Simulation summary

Calculations on Ir2Cd3H12 (space group P1) with r2SCAN meta-GGA yield a C11 of 99.3 GPa, a C12 of 35.1 GPa, a C13 of 23.6 GPa, a C22 of 68.4 GPa, a C23 of 5.2 GPa and a C33 of 77.4 GPa.